* CuSbO₃F (P1̄): DFT-r2SCAN S_vib(50 K) 8.4 J/(mol K), S_vib(100 K) 30.6 J/(mol K), S_vib(200 K) 79.8 J/(mol K), S_vib(298 K) 121.8 J/(mol K), S_vib(600 K) 211.2 J/(mol K), S_vib(1000 K) 284.4 J/(mol K)
* Mn₂HfSe₆ (C2/m): r²SCAN+rVV10 S_vib(50 K) 36.9 J/(mol K), S_vib(100 K) 112.5 J/(mol K), S_vib(200 K) 234.9 J/(mol K), S_vib(298 K) 317.7 J/(mol K), S_vib(600 K) 469.8 J/(mol K), S_vib(1000 K) 584.1 J/(mol K)
* La₂AgGaSe₅ (Cmc2₁): r²SCAN+rVV10 S_vib(50 K) 59.4 J/(mol K), S_vib(100 K) 153.9 J/(mol K), S_vib(200 K) 286.2 J/(mol K), S_vib(298 K) 371.7 J/(mol K), S_vib(600 K) 525.6 J/(mol K), S_vib(1000 K) 639.0 J/(mol K)
* erbium vanadate (ErVO₄) (I4₁/a): DFT-r2SCAN S_vib(50 K) 6.6 J/(mol K), S_vib(100 K) 27.6 J/(mol K), S_vib(200 K) 73.8 J/(mol K), S_vib(298 K) 113.4 J/(mol K), S_vib(600 K) 200.4 J/(mol K), S_vib(1000 K) 272.4 J/(mol K)